Formula & Space group & Functional & Result \\
\hline
NaV2HO2 & P-3m1 & r2SCAN meta-GGA & theoretical density 4.98 g/cm3; cohesion energy 4.76 eV per atom; density of states at the Fermi energy 0.155 per eV per atom \\
ScZrN2 & P4/mmm & DFT (PBEsol) & theoretical density 5.96 g/cm3; density of states at the Fermi energy 0.22 per eV per atom \\